zirconium pyrovanadate (ZrV2O7) (R-3), temperature: 300 | self-consistent phonons (a learned potential corrected by r2SCAN, on DFT's structure as the potential relaxed it when warm) | static frequency of the softest supercell mode at 300 K from SCPH with an r2SCAN-corrected MLIP: 18 cm^-1 | lowest static phonon frequency among unit-cell-doubling modes at 300 K from SCPH using an r²SCAN-corrected interatomic potential: 18 cm^-1 | static frequency of the lowest Γ-point optical phonon at 300 K from SCPH with an r2SCAN-corrected potential: 71 cm^-1 | degree of anharmonicity at 300 K with zero-point vibrations included (SCPH, ML potential corrected to r2SCAN): 0.25 | F_vib(300 K, SCPH, r2SCAN-corrected MLIP): 42.0 meV per atom | SCPH phonon entropy Sph(300 K) from an ML potential with an r²SCAN correction: 204 J/(mol K)